First-principles data

r²SCAN+rVV10 predicts that SrSe3 (Pca21) has a κ_lat along the a axis at room temperature from the phonon Boltzmann equation in r2SCAN of 0.58 W m⁻¹ K⁻¹, a r2SCAN lattice thermal conductivity κL in the b direction at room temperature from the phonon Boltzmann equation of 0.59 W m⁻¹ K⁻¹, a κph ∥ c (300 K, BTE, r2SCAN) of 0.57 W m⁻¹ K⁻¹, a MFP below which phonons contribute 50% of κ_lat at room temperature (r²SCAN, BTE) of 14.6 nm, a κL (avg., isotopically pure, 300 K, r2SCAN-BTE) of 0.58 W m⁻¹ K⁻¹ and a proportion of heat-carrying phonon scattering due to four-phonon interactions in an r2SCAN BTE calculation at room temperature of 7.6 %.